r2SCAN gives the (110) surface of CaNb2O(P4O13)(P2O7) in C2/m (ending in 2 O (out of 3 O) over O (out of 3 O) and 2 P) a surface energy of 0.71 J/m2. r2SCAN+rVV10 predicts that C₁₀H₁₀N₂O₇S₂Zn₂ in #15 has a hole density of states mass of 6.2 m_e, an effective density of valence states at 300 K of 3.9e+20 per cm³ and a distance to the next valence band of 0.00 eV. r2SCAN predicts that Al₂Ga₂GeO₈ in #12 (temperature: 600 K) has a lattice thermal conductivity (a) of 4.6 W/(m K), a lattice thermal conductivity (b) of 12 W/(m K) and a lattice thermal conductivity (c) of 6.4 W/(m K). r2SCAN+rVV10 gives MnZn₃Te₄ in #215 (temperature: 300 K) a frequency below which heat is carried (50%) of 30 cm-1 and a frequency below which heat is carried (90%) of 70 cm-1.